Simulation summary

| crystal | space group | theory | result |
|---|---|---|---|
| tetragonal CaZnAl3 | I-4m2, no. 119 | r2SCAN | mean imaginary dielectric constant ε₂ due to interband transitions at wavelengths of 800 to 2500 nm 26 |
| hexagonal Tb3WO6(BO3) | P63, no. 173 | r2SCAN | depth of the electron polaron state below the conduction band minimum 1.38 eV; self-trapping energy EST for electrons 0.55 eV |